Calculated properties

crystal & space group & system & theory & remark & result \\
\hline
In2CuIr & #38 & - & r2SCAN & - & heat of formation -0.09 eV atom⁻¹ \\
glassy Si85O9H6 (mass density 2.171 g cm⁻³) & - & - & r2SCAN+rVV10 & a learned potential made the glass & harmonic vibrational heat capacity per unit mass at 100 K 0.305 kJ/(kg K); harmonic vibrational heat capacity per unit mass at 150 K 0.475 kJ/(kg K); harmonic vibrational heat capacity per unit mass at 200 K 0.602 kJ/(kg K); harmonic vibrational heat capacity per unit mass at 250 K 0.690 kJ/(kg K); harmonic vibrational heat capacity per unit mass at 300 K 0.752 kJ/(kg K); harmonic vibrational heat capacity per unit mass at 400 K 0.829 kJ/(kg K) \\
2H-tungsten disulfide & #194 & - & r2SCAN+rVV10 and r2SCAN & - & centre of the most intense infrared absorption band 355 cm-1; maximum IR mode intensity 6.12 km/mol; IR intensity summed over all modes 7.27 km/mol; highest longitudinal-optic (LO) polar mode frequency 439 cm-1 \\
CaIn2O4 & Fd-3m & Li on Ca's site, in the growth that favours it most & r2SCAN with HSE06 band edges & further charges may be stable & E_f(q = +1, EF = E_VBM) 1.99 eV; E_f(q = 0, EF = E_VBM) 1.84 eV; E_f(q = -1, EF = E_VBM) 2.98 eV \\
InCuBi2Se5 & #36 & - & r2SCAN+rVV10 & - & me* 0.20 m0 \\
a-Dy0.8Si0.2O1.6/SiGe interface & - & - & r2SCAN & a learned potential made the glass; this method failed its lab check & density of the insulating layer 7.271 g/cm³; ε_inf (insulator) 3.515 \\
MoHfNa2O6 & #163 & - & r2SCAN & - & heat of formation -2.55 eV atom⁻¹ \\
In4Au3Ba2Ge & #115 & - & r2SCAN & - & Ba 5p orbital occupancy per atom 6.0; normalized first moment of the occupied Ba 5p projected density of states about EF -13.78 eV; Au 5d orbital occupancy per atom 9.6; normalized first moment of the occupied Au 5d projected density of states about EF -4.67 eV; In 5s orbital occupancy per atom 1.4; normalized first moment of the occupied In 5s projected density of states about EF -5.37 eV \\
Al5Ba3 & #194 & (10-10)-oriented surface, terminated by half a plane of Ba, with 2 Al beneath & r2SCAN & - & outward relaxation of surface Ba atoms relative to the slab center -0.38 angstrom \\
ZnHgF6 & #2 & - & r2SCAN & - & mean atomic volume 14.3 Å3/atom \\
VCa2O4 & - & (010)-oriented film, approximately 14 Å thick, indexed in the ordered unit cell, with Pb on the outermost Ca sites & PBEsol & - & D(E) averaged from about 0.2 eV below to about 0.2 eV above EF 0.303 states/eV per atom; spin polarization around the Fermi energy 83.44 %; largest local magnetic moment (spin contribution) 0.780 μB \\
Sn3CuNi4La2 & #115 & - & r2SCAN & - & Drude plasma frequency 3.74 eV; root-mean-square Fermi velocity 3.83 ×10⁵ m/s; ρλ 14.5 ×10⁻¹⁶ Ω m²; lowest free-carrier plasma energy 2.83 eV; plasma frequency along the direction where it is highest 4.12 eV; resistivity scaling figure of merit ρλ for the best axis 12.0 ×10⁻¹⁶ Ω m² \\
Sc3InO & Imma & - & r2SCAN & - & mean Sc Bader volume 14.1 Å^3; mean In Bader volume 34.9 Å^3; mean O Bader volume 12.3 Å^3 \\
Ga8CoMg2 & #123 & - & r2SCAN & - & average Bader charge of Mg 1.61 e; average Bader charge of Co -0.57 e; average Bader charge of Ga -0.33 e \\
URh2Zn20 & Fd-3m & - & r2SCAN & - & absolute local spin moment on U including SOC 2.13 μB; net spin magnetisation including spin-orbit coupling 2.29 μB per formula unit \\
Ba2AsSe3Br & #62 & Se-on-As antisite defect, in the growth limit that most favours this defect & r2SCAN+rVV10 with HSE06 band edges & further charges may be stable & energy of defect formation with the Fermi level at the gap centre 1.00 eV \\